First-principles data

Crystal; Space group; Case; Theory; Remark; Result
amorphous Hf58La34Sr8 oxide; -; -; r2SCAN+rVV10; "a learned potential made the glass; this method failed its lab check; its conductivities tend to be low"; vibrational thermal conductivity at 600 K in the Allen–Feldman model 0.842 W m⁻¹ K⁻¹
tetragonal MgZnTe2; P-4m2; Co_Mg; r2SCAN+rVV10 with HSE06 band edges; further charges may be stable; free-to-bound emission linewidth at 300 K (hole capture in charge state -1) 0.23 eV
ZrRh; Cmcm; -; r2SCAN; -; "ε2^inter(3 eV) 15; ε2^inter(5 eV) 14"
Nb2PtSe4S2; C2/m; -; r2SCAN+rVV10; -; electronic DOS at the Fermi energy 0.14 per eV per atom
antifluorite Na2Se; -; N_Se; r2SCAN+rVV10 with HSE06 band edges; -; "unpaired-spin count for q = +2 1; unpaired-spin count for q = +1 2; unpaired-spin count for q = 0 1; unpaired-spin count for q = -1 0.00"
2H-WS2; P63/mmc; -; r2SCAN + spin-orbit coupling; The undoped crystal's own electrons and holes change the coefficient by 10 μV/K or more up to 10¹⁸ per cm³ at 900 K, and the second set's often at heavier doping and lower temperature too. Those values hang on the gap, and on giving electrons and holes the same relaxation time. r2SCAN usually makes a gap too narrow. HSE06 gives these bands a gap of 1.60 eV; Sa (undoped, 900 K) -113 uV/K
AlSc6InN8; C2/m; -; PET-OMat-S+D3(BJ) (machine-learned potential); -; volume per atom 11 Å^3/atom
hexagonal CoBeB; P-62m; -; r2SCAN; -; "shear modulus G 122 GPa; modulus of elasticity 313 GPa"
monoclinic yttrium tantalate (010)/α-CaF2(111) junction; -; -; r2SCAN+rVV10 with HSE06 band edges; -; "band offset VBM(YTaO4) − VBM(CaF2) 1.81 eV; band offset CBM(YTaO4) − CBM(CaF2) -2.05 eV"
tetragonal ZnGa2Se4; P-42m; Ga_i, at the chemical potential limit most favorable to the defect; r2SCAN with HSE06 band edges; further charges may be stable; defect formation energy of the +1 charge state for EF at the valence band edge 1.06 eV
monoclinic SrPd3P2; C2/m; -; r2SCAN; -; ΔEf -0.8 eV atom⁻¹
rhombohedral CsGeBr3; R3m; conduction-band electrons; r2SCAN + spin-orbit coupling; -; "S (600 K, doping 1e+18 cm⁻³) -505 uV/K; S (600 K, doping 1e+19 cm⁻³) -318 uV/K; S (600 K, doping 1e+20 cm⁻³) -179 uV/K; S (600 K, doping 1e+21 cm⁻³) -80 uV/K"